SrMgAg2Au3 (C2) by HSE06 => unit cell volume (Z = 2) 289.9 Å³
HfZrTi2O8 (Cm) by MACE-MPA-0 (machine-learned potential) => unit cell volume (24 atoms) 319.1 Å³
Ac2SH4 (R-3m) by r2SCAN => cell volume (hexagonal axes, Z = 3) 349.1 Å³, volume per atom 16.62 Å³
lanthanum cobaltite (LaCoO3) (R-3c) by AM05 => volume of the unit cell (hexagonal axes) 324.6 Å³, number of formula units Z 6, volume per atom 10.82 Å³
C13H14Cl2SiZr (P-1) by r²SCAN+rVV10 => conventional cell volume (62 atoms) 665.9 Å³
PtPdSi2 (Pmc21) by MACE-MPA-0 (machine-learned potential) => unit cell volume (Z = 2) 119.9 Å³, volume per atom 14.98 Å³
PtPd2Ni (Pmm2) by PBEsol => cell volume 55.01 Å³, number of formula units Z 1, volume per atom 13.75 Å³
FeTiAs (P-62m) by LDA => conventional cell volume (9 atoms) 121.8 Å³, volume per atom 13.53 Å³
AgZn2Ga (R3m) by SOGGA => unit cell volume (hexagonal axes) 183.5 Å³, number of formula units Z 3
RhIrO4 (P-421m) by r2SCAN => unit cell volume (Z = 2) 125.9 Å³
V3Si2O8 (P21/c) by r2SCAN => unit-cell volume (Z = 2) 283.7 Å³
ilmenite CdSnO3 (R-3) by r2SCAN => volume of the conventional unit cell (hexagonal axes) 390.1 Å³, number of atoms in the cell 30